Calculated properties

At the HSE06 level, hydrogen in an interstitial position neighboring a vacancy in cubic diamond (carbon) (remark: v_C–H_i(-3) may not be converged) shows an Eb for (V_C-H_i)′′′ from V_C′′ + H_i′ (energy released on pairing) of 5.03 eV.
According to HSE06, a substitutional phosphorus atom neighboring a substitutional gallium atom in c-silicon has an Eb for Fermi level at the valence band maximum (energy released on pairing) of 0.76 eV, an Eb for Fermi level in the middle of the gap (energy released on pairing) of 0.76 eV, an Eb for Fermi level at the conduction band minimum (energy released on pairing) of 0.76 eV and an Eb for neutral defects (energy released on pairing) of 1.91 eV.
At the PBE0 level, indium substituting for hafnium neighboring indium substituting for hafnium in baddeleyite-type hafnium oxide shows an Eb for (In_Hf-In_Hf)^× from In_Hf^× + In_Hf^× (energy released on pairing) of 1.29 eV and an Eb for (In_Hf-In_Hf)′′ from In_Hf′ + In_Hf′ (energy released on pairing) of -0.17 eV.
At the HSE06 level, a vacancy of O next to a vacancy of Zn in InGaZnO4 in P2/m (an ordered alloy) (remark: the host may rearrange around v_Zn(0)) shows an Eb for neutral defects (energy released on pairing) of 4.70 eV.
At the PBE0 level, zirconium substituting for silicon neighboring fluorine substituting for oxygen in quartz (silica) in P3_221 shows an Eb for (F_O-Zr_Si)^• from F_O^• + Zr_Si^× (energy released on pairing) of 1.06 eV and an Eb for (F_O-Zr_Si)′ from F_O′ + Zr_Si^× (energy released on pairing) of 0.92 eV.
At the HSE06 level, yttrium substituting for aluminum neighboring chlorine substituting for oxygen in sapphire (alumina) shows an Eb for (Cl_O-Y_Al)^•• from Cl_O^• + Y_Al^• (energy released on pairing) of 0.33 eV and an Eb for (Cl_O-Y_Al)^• from Cl_O^• + Y_Al^× (energy released on pairing) of 0.46 eV.
According to HSE06, a native oxygen interstitial neighboring fluorine substituting for oxygen in HZO (HfZrO4) in Pc (an ordered alloy) (remark: the host may rearrange around F_O–O_i(+1)) has an Eb for (F_O-O_i)^• from F_O^• + O_i^× (energy released on pairing) of 0.13 eV.
At the HSE06 level, phosphorus substituting for carbon neighboring boron substituting for carbon in 4H-silicon carbide shows an Eb for (B_C-P_C)^• from B_C^× + P_C^• (energy released on pairing) of 0.31 eV and an Eb for (B_C-P_C)^× from B_C′ + P_C^• (energy released on pairing) of 0.49 eV.
According to HSE06, nitrogen substituting for oxygen neighboring silver substituting for zinc in B4 zinc oxide (remark: the host may rearrange around N_O(+3)) has an Eb for Fermi level at the valence band maximum (energy released on pairing) of 1.29 eV.
According to PBE0, Ca on Ga's site next to Zn on Ga's site in β-Ga2O3 in C2/m (remark: the host may rearrange around Ca_Ga–Zn_Ga(+1)) has an Eb for (Ca_Ga-Zn_Ga)^• from Ca_Ga^× + Zn_Ga^• (energy released on pairing) of 0.23 eV.
According to PBE0, zinc substituting for aluminum neighboring oxygen substituting for nitrogen in wurtzite aluminum nitride in P6_3mc has an Eb for (O_N-Zn_Al)^• from O_N^• + Zn_Al^× (energy released on pairing) of 0.39 eV and an Eb for (O_N-Zn_Al)^× from O_N^• + Zn_Al′ (energy released on pairing) of 1.09 eV.
According to r2SCAN, nitrogen substituting for oxygen neighboring arsenic substituting for germanium in rutile germanium dioxide in P4_2/mnm has an Eb for (As_Ge-N_O)^• from As_Ge^• + N_O^× (energy released on pairing) of 0.20 eV and an Eb for (As_Ge-N_O)^× from As_Ge^• + N_O′ (energy released on pairing) of 0.89 eV.
According to HSE06, yttrium substituting for zirconium neighboring fluorine substituting for oxygen in m-zirconia has an Eb for (F_O-Y_Zr)^• from F_O^• + Y_Zr^× (energy released on pairing) of 0.23 eV, an Eb for (F_O-Y_Zr)^× from F_O^• + Y_Zr′ (energy released on pairing) of 0.44 eV and an Eb for (F_O-Y_Zr)′ from F_O^× + Y_Zr′ (energy released on pairing) of 0.33 eV.